Compound  Symmetry  Theory  Remark  ΔE_f [eV atom⁻¹]  experimental value
Mg2Ag2Ga  C2/m, no. 12  r2SCAN  -  -0.15  -
Fe3PbSi2  P-6m2, no. 187  PBEsol  -  0.03  -
cubic perovskite AgNiF3  Pm-3m, no. 221  r2SCAN  -  -1.81  -
TiIrO4  P-3m1, no. 164  r2SCAN  -  -1.87  -
RuW3C2N2  P3m1, no. 156  PBEsol  -  -0.06  -
CdPbSnS3  Pmn21, no. 31  rev-vdW-DF2  -  -0.63  -
Hf2ZrNb  P4/mmm, no. 123  r2SCAN  -  0.11  -
CsSrCuF6  Imma, no. 74  r2SCAN  -  -2.87  -
Ag2ReF7  C2/c, no. 15  r2SCAN  -  -1.91  -
La2AlSe  Cmcm, no. 63  r2SCAN+rVV10  -  -1.32  -
V10Si6N  P-31m, no. 162  r2SCAN  -  -0.75  -
NiP2TeO9  Pnma, no. 62  r2SCAN+U  -  -1.79  -
BaSrHfPtO6  Cm, no. 8  r2SCAN+D3(BJ)-ATM  -  -2.73  -
Rh5Ni  P-3m1  rVV10  -  0.03  -
W18O49  P2/m  r2SCAN+U  -  -2.17  formation enthalpy = -13800 kJ/mol (monoclinic)
Fe7Co5Ni2  P4/mmm, no. 123  PBEsol  -  0.01  -
Ba4NpTa3O12  Im-3m, no. 229  r2SCAN  -  -3.17  -
Ba4AgTa3O12  Im-3m, no. 229  r2SCAN  -  -2.99  -
Ni4Pt3  R3  r2SCAN  -  -0.07  -
Mn2ZnAs2  P-3m1, no. 164  vdW-DF2  it relaxed far from the starting structure  0.05  -
YLaSi2  Pmc21, no. 26  WC  doubtful: it includes the strain energy of another functional's geometry  -0.80  -
Dy4Te3S4  C2/m, no. 12  r2SCAN+rVV10  -  -2.00  -
WTeO6  P4/mmm  PBEsol  -  -1.49  -
Pb5S6  C2/m, no. 12  PBEsol  -  -0.40  -